crystal	space group	theory	net magnetization [μB per atom]
EuPaI6	C2/c	r2SCAN+rVV10	1.00
CaAlSiO4(OH)	P212121	DFT-r2SCAN	0.00